Simulation summary

Q: What does vdW-DF2 give for Ga4NAs2P (space group No. 160)?
A: The electronic density of states near the Fermi level (within about 0.2 eV) is 0.071 states/eV per atom.

Task: estimate the PBEsol result for Pt2Mo5Nb (space group No. 115).
Answer: electronic density of states near the Fermi level (within about 0.2 eV) 1.111 states/eV per atom, modulus of rigidity (Hill average) 98.94 GPa, Hill Young's modulus EH 265.1 GPa, elastic stiffness constant C11 512.0 GPa, elastic stiffness constant C12 164.2 GPa and elastic stiffness constant C13 159.7 GPa

Q: What does HSE06 give for a (001) film of Mg2Sc2Zr (about 11 Å thick (on the ordered crystal's own axes), with Li for the outermost Mg)?
A: The electronic density of states near the Fermi level (within about 0.2 eV) is 0.784 states/eV per atom.

Q: What does HSE06 give for BaCaN4 (space group C2)?
A: The electronic density of states near the Fermi level (within about 0.2 eV) is 0.333 states/eV per atom.

Task: estimate the rVV10 result for W2TaSe4Te2 (space group No. 156).
Answer: electronic density of states near the Fermi level (within about 0.2 eV) 0.548 states/eV per atom

Q: What does PBEsol give for the (001) facet of Rh2Cr (space group No. 141) (22.6 Å film)?
A: The electronic density of states near the Fermi level (within about 0.2 eV) is 1.048 states/eV per atom, the electron spin polarization in an energy window around EF is 38.97 % and the highest spin magnetic moment among all atomic sites is 2.686 μ_B.

Task: estimate the r2SCAN result for Zn4YBa3 (space group No. 123).
Answer: electronic density of states near the Fermi level (within about 0.2 eV) 0.753 states/eV per atom

Q: What does AM05 give for Ni6CuW (space group No. 123)?
A: The electronic density of states near the Fermi level (within about 0.2 eV) is 0.762 states/eV per atom.

Task: estimate the vdW-DF2 result for the (010) facet of AgCaGe2 (space group No. 11) (6.4 Å film).
Answer: electronic density of states near the Fermi level (within about 0.2 eV) 0.352 states/eV per atom

Q: What does SCAN+rVV10 give for ScAuAg (space group P4/mmm)?
A: The electronic density of states near the Fermi level (within about 0.2 eV) is 0.327 states/eV per atom.

Task: estimate the LDA result for AlTa (space group No. 198) (on the lattice of TaSi).
Answer: electronic density of states near the Fermi level (within about 0.2 eV) 0.726 states/eV per atom

Task: estimate the PBEsol result for V2Ta5 (space group No. 139).
Answer: electronic density of states near the Fermi level (within about 0.2 eV) 1.397 states/eV per atom

Q: What does HSE06 give for Co2ZrP2 (space group No. 164)?
A: The electronic density of states near the Fermi level (within about 0.2 eV) is 0.462 states/eV per atom, the modulus of rigidity (Hill average) is 93.45 GPa, the Hill Young's modulus EH is 242.4 GPa, the elastic stiffness constant C11 is 302.0 GPa, the elastic stiffness constant C12 is 142.1 GPa and the elastic stiffness constant C13 is 145.0 GPa.

Q: What does optB88-vdW give for Al2Pt5La (space group No. 139)?
A: The electronic density of states near the Fermi level (within about 0.2 eV) is 0.290 states/eV per atom.

Task: estimate the HSE06 result for Co3PtN (space group Pm-3m) (-2% biaxial strain in the (001) plane).
Answer: electronic density of states near the Fermi level (within about 0.2 eV) 0.245 states/eV per atom, electron spin polarization in an energy window around EF -64.65 %, highest spin magnetic moment among all atomic sites 2.264 μ_B, energy relative to the unstrained structure -12.02 meV atom⁻¹ and ⟨σ∥⟩ (tension positive) -6.099 GPa

Q: What does HSE06 give for V5Co (space group P4/mmm)?
A: The electronic density of states near the Fermi level (within about 0.2 eV) is 0.708 states/eV per atom.